Simulation summary

wurtzite-derived Zn₂PN₃, uniaxial strain ∥ [100]: +2% | PET-OMat-S (machine-learned potential) | E(ε) − E(0): 3.242 meV per atom | σ (uniaxial, tension positive): 4.827 GPa
TiMo6Mn in R-3m | PBEsol | D_calc: 9.58 g cm⁻³ | density of states at the Fermi level: 0.70 per eV per atom
theta-aluminum(III) oxide, uniaxial strain ∥ [010]: -1.5% | BLYP | average electronic part of the relative permittivity: 3.037 | long-wavelength index of refraction (isotropic average): 1.743 [observed: unstrained Al2O3 (phase not stated): electronic permittivity 3.1 (square of refractive index), refractive index 1.76 (at 500 nm, bulk)]
Nb₃Te₄ in P6₃/m | r2SCAN+rVV10 | axial strain εa (%) at a volume strain of 1%: 0.42 | Δc/c (%) per 1% ΔV/V: 0.17
Cd₄AsP₃ in P2₁, temperature: 300 | Boltzmann equation in r2SCAN+rVV10 | average lattice thermal conductivity at room temperature from the Boltzmann transport equation with r2SCAN: 1.58 W m-1 K-1 | worst-direction phonon thermal conductivity kph at room temperature (Boltzmann transport, r2SCAN): 1.35 W m-1 K-1 | lattice thermal conductivity anisotropy ratio κ_max/κ_min at room temperature (BTE, r2SCAN): 1.32 | average phonon linewidth-to-frequency ratio at room temperature from the Boltzmann transport equation with r2SCAN: 2.31 % | proportion of κL due to wave-like phonon tunnelling at room temperature (Boltzmann equation, r2SCAN): 8.04 %
Pa2H2SeS2 in R-3m | r2SCAN+rVV10 | computed band gap Eg: 0.00 eV
BiCaO₃ in R3̄ | r2SCAN | bulk/shear modulus ratio: 2.27 | longitudinal wave speed cL: 4.95 km/s | transverse sound velocity: 2.61 km/s | average sound velocity: 2.92 km/s | Debye characteristic temperature: 351 K | minimum lattice thermal conductivity: 0.93 W m-1 K-1
lutetium digermanate in P1̄, oxygen vacancy, 2i Wyckoff site with reduced coordinates (0.04, 0.9, 0.64) | HSE06 (remark: further charges may be stable) | (0/2+) charge transition level above the VBM: 3.33 eV | (0/2+) charge transition level below the CBM: 1.98 eV
ZrYAs₂ in R3̄m | r2SCAN | lightness in the CIE L*a*b* color space: 66 | a*: -2 | CIELAB yellow-blue coordinate b*: -3 | C*: 4
Ir₃SnTe₅ in P2/m | r2SCAN | 5s orbital population per Sn atom (occupied states): 1.6 | band center ε_5s − EF of occupied Sn states: -7.79 eV | 5p orbital population per Sn atom (occupied states): 2.5 | band center ε_5p − EF of occupied Sn states: -3.63 eV | 5d orbital population per Ir atom (occupied states): 8.0 | band center ε_5d − EF of occupied Ir states: -3.58 eV
Zn₂CdBeSe₄ in Pmm2 | r2SCAN | D_calc: 5.209 g cm⁻³ | average nearest-neighbor distance: 2.413 angstrom | unit cell dimension a: 3.961 angstrom | b: 3.962 angstrom | unit-cell edge length c: 11.54 angstrom | mean Be-site bond distance (CN = 4): 2.305 angstrom
Ta3Ga2 in P4/mbm | LDA | density of electronic states g(E) within roughly 0.2 eV on either side of the Fermi level: 0.319 states/eV per atom